Calculations on the (001) surface of Sr8N4O (space group F-43m) (16.2 Å film) with mBEEF yield a vacuum work function of 2.76 eV.
With DFT (r2SCAN), we obtain for Sc5MgPt6 (space group #71) an average partial charge on scandium by Bader partitioning of 1.69 e, an average partial charge on magnesium by Bader partitioning of 1.61 e and an average partial charge on platinum by Bader partitioning of -1.67 e.
Calculations on Mg2Au5Zn (space group #55) with DFT (r2SCAN) yield an imaginary part of the interband dielectric function at 0.5 eV of 124, an imaginary part of the interband dielectric function at 0.75 eV of 46, an imaginary part of the interband dielectric function at 1 eV of 26, an imaginary part of the interband dielectric function at 1.25 eV of 20, an imaginary part of the interband dielectric function at 1.5 eV of 16 and an imaginary part of the interband dielectric function at 2 eV of 12.
Calculations on Hf2Zr (space group I4/mmm) with DFT (r2SCAN) yield a mean Hf Bader volume of 23.2 Å3 and a mean Zr Bader volume of 21.4 Å3.
With DFT (r2SCAN), we obtain for Ba2YNpO6 (space group #12) a volume of 16.4 Å3/atom.
With r2SCAN+rVV10, we obtain for GaCrGeS5 (space group #31) a magnetization M of 0.00 μ_B/atom.
Calculations on NaAgSnTe2 (space group #62) with HSE06 with spin-orbit coupling yield a theoretical band-gap energy of 1.20 eV.
With r2SCAN+rVV10, we obtain for RbYTe2 (space group #194) a highest principal lattice thermal conductivity (LTC) at room temperature from an r2SCAN phonon BTE calculation of 3.10 W/(m K).
With DFT (r2SCAN), we obtain for Ti4Sn2N (space group #139) a volume of 17.0 Å3/atom.
With r2SCAN+rVV10, we obtain for Cs4Sn2Te7 (space group C2/c) an electron density-of-states effective mass of 1.7 mₑ, an effective conduction band density of states (300 K) of 5.4e+19 cm⁻³, a spacing of the two lowest CBs of 0.00 eV, an effective mass of a hole (m*_h) of 3.8 mₑ, a m_h* (DOS) of 6.6 mₑ and a N_v at room temperature of 4.2e+20 cm⁻³.
Calculations on a terbium antisite on the tantalum site in M-terbium tantalate with hybrid DFT (HSE06) (remark: further charges may be stable; 4f levels left out) yield a trap level E_t − E_v (0/−) of 0.75 eV, a trap depth E_c − E_t (0/−) of 4.96 eV, a trap level E_t − E_v (−/2−) of 1.30 eV and a trap depth E_c − E_t (−/2−) of 4.40 eV.
Calculations on Li on GaP(001) with DFT (r2SCAN) yield an areal energy density of the interface of -2.53 J/m².
With hybrid DFT (HSE06), we obtain for ordered FeSi1.25Ge0.75 (space group #5) a hole effective mass m_h* harmonically averaged over directions of 0.242 mₑ and a mixing energy relative to FeGe2 and FeSi2 in the P42/mnm structure of 17.90 meV per atom.
Calculations on Er16Ru3Rh3Pt42 (space group #160) with DFT (r2SCAN) yield a G-modulus of 85 GPa and a tensile modulus of 223 GPa.
With DFT (r2SCAN), we obtain for Hf5Si3 (space group #193) a ρ_calc of 11.06 g cm⁻³, a decomposition energy ΔE_d (compound minus competing phases) of 38 meV per atom, a cohesive energy of the solid of 6.51 eV per atom and a density of states at the Fermi level of 0.36 per eV per atom. Experimentally, it has a density of 10.837 g/cm³ (X-ray).
Calculations on IrPd2Zn4 (space group #139) with DFT (r2SCAN) yield a width of the hyperbolic region of 0.00 eV and a ⟨ε_2^inter⟩ (800–2500 nm) of 16.
Calculations on strontium zinc oxysulfide (SrZnOS) (space group #186) with DFT (r2SCAN) yield a highest thickness-shear piezoelectric coupling K² of 5.6 %, a thin-film piezo coefficient e31f (max.) of 0.60 C/m² and a maximum energy harvesting figure of merit of 4.5 GPa.
With r2SCAN+rVV10, we obtain for a-Nb2O5-La2O3-TiO2-SiO2 (19.7 mol% TiO2, 16.4 mol% SiO2 and 13.9 mol% La2O3, balance Nb2O5) (remark: a learned potential made the glass) an optical relative permittivity ε_opt of 4.36 and an ε(0) of 21.7.
Calculations on a-Sb57Se30Te13 with r2SCAN with HSE06's shift (remark: a learned potential made the glass) yield a refractive index n at λ = 1550 nm of 4.767.
Calculations on NiGaS2 (space group #160) with DFT (r2SCAN) yield an imaginary part of the interband dielectric function at 0.5 eV of 44, an imaginary part of the interband dielectric function at 0.75 eV of 11, an imaginary part of the interband dielectric function at 1 eV of 7.2, an imaginary part of the interband dielectric function at 1.25 eV of 2.7, an imaginary part of the interband dielectric function at 1.5 eV of 4.0 and an imaginary part of the interband dielectric function at 2 eV of 5.4.
With DFT (r2SCAN), we obtain for a dilute Hf solute in niobium phosphide (NbP) (space group #109) (remark: it replaces Nb; with a chemical potential of -2.11 eV for the replaced atom) a dissolution energy from the elemental solute of -2.22 eV.
Calculations on monoclinic Pt3Si(10-1)/orthorhombic BaB2Se6(001) with r2SCAN+rVV10 yield a shortest interfacial contact distance of 2.41 Å and an interface dipole potential step ΔV of 0.305 eV.
With DFT-PBEsol, we obtain for Ni2TiTe2 (space group #164) a ρ_calc of 7.01 g cm⁻³, a decomposition energy ΔE_d (compound minus competing phases) of 52 meV per atom and a density of states at the Fermi level of 0.47 per eV per atom.
With DFT (r2SCAN), we obtain for La3Ge2S8Cl (space group #15) an average partial charge on lanthanum by Bader partitioning of 2.01 e, an average partial charge on germanium by Bader partitioning of 1.44 e, an average partial charge on sulfur by Bader partitioning of -1.02 e and an average partial charge on chlorine by Bader partitioning of -0.75 e.